At the DFT (r2SCAN) level, In₃Pd₁₂W [P4/mmm] shows an average QTAIM charge of W of 1.17 e, an average QTAIM charge of Pd of -0.30 e and an average QTAIM charge of In of 0.82 e.
According to DFT (r2SCAN), ordered Mg₀.₂₅Cd₀.₇₅Te [P3m1] (uniaxial strain ε = +2% along [11̄00]) has a frequency of the lowest Γ-point optical mode (negative values denote imaginary frequencies) of 24.15 1/cm.
At the r2SCAN shifted to the HSE06 gap level, GeF3 [Fm-3m] shows a direct absorption onset at α = 10 μm⁻¹ of 5.82 eV, an α_dir(589 nm) of 0.00 per μm and a photovoltaic efficiency limit of a 0.5 μm film from direct optical transitions of 0.0 %.
At the DFT (r2SCAN) level, AlPd₃Sc₂ [P3̄m1] shows a lattice parameter along the a axis of 4.545 Å and a c lattice constant of 11.13 Å.
At the r2SCAN+D3(BJ) level, InNbO₄ [Pnc2] shows a frequency of the lowest Γ-point optical mode (negative values denote imaginary frequencies) of 129.4 1/cm, a mean high-frequency relative permittivity of 4.826 and an isotropically averaged refractive index n(λ → ∞) of 2.197.
According to DFT (PBEsol), N₄Sc₂Zr₃ [P3̄m1] has an atomic volume of 13 A^3/atom.
At the DFT (r2SCAN) level, La₂MgNbO₆ [P2₁/c] shows a bulk modulus divided by modulus of rigidity of 2.21, a longitudinal elastic wave velocity (v_l) of 6.26 km s⁻¹, a v_t of 3.33 km s⁻¹, a Debye sound velocity v_D of 3.72 km s⁻¹, a Debye temperature θ_D of 473 K and a minimum lattice thermal conductivity κ_min of 1.3 W m⁻¹ K⁻¹.
According to r2SCAN+rVV10 shifted to the HSE06 gap, Ag₂Cs₂S₄Zr [P4₂/mcm] has a direct absorption onset at α = 1 μm⁻¹ of 3.65 eV, a calculated onset–gap separation (E_onset − E_gap) of 0.57 eV, a direct absorption onset at α = 10 μm⁻¹ of 3.88 eV, an α_dir(589 nm) of 0.00 per μm and a photovoltaic efficiency limit of a 0.5 μm film from direct optical transitions of 0.6 %.
According to rev-vdW-DF2, Ga5Sb2 [R-3m] has a mass density of 6.17 g/cm3, a formation energy with respect to competing phases of 111 meV per atom and a density of states at the Fermi level of 0.45 per eV per atom.
According to DFT (r2SCAN), RuIr3Cu2B3 [Amm2] has an electric field gradient (EFG) V_zz at ruthenium nuclei of -3.35 ×10²¹ V/m², a quadrupole asymmetry parameter for ruthenium of 0.65, an unsigned quadrupole coupling constant (QCC) of Ru of 37.3 MHz and a highest Ru NQR frequency of 10.5 MHz.
At the hybrid DFT (HSE06) level, a gallium-on-zinc antisite defect next to a vacancy on the oxygen sublattice in GaInO₄Zn [P2/m] (chemically ordered alloy) (remark: shallow levels aren't counted) shows a highest stable q of 3 e and a most negative thermodynamically stable charge state of 1 e.
At the r2SCAN+SOC level, Ba2TiSe3S [Immm] (remark: The undoped crystal's own electrons and holes change the coefficient by 10 μV/K or more up to 10²⁰ per cm³ at 300 K, up to 10²⁰ at 600 K and up to 10²¹ at 900 K, and the second set's often at heavier doping and lower temperature too. Those values, of which some even have their sign reversed, hang on the gap, and on giving electrons and holes the same relaxation time. r2SCAN usually makes a gap too narrow. HSE06 gives these bands a gap of 0.36 eV) shows a Seebeck coefficient S_c of the undoped material at 300 K of 342 μV/K, a Seebeck coefficient S_c of the undoped material at 600 K of 340 μV/K and a Seebeck coefficient S_c of the undoped material at 900 K of 336 μV/K.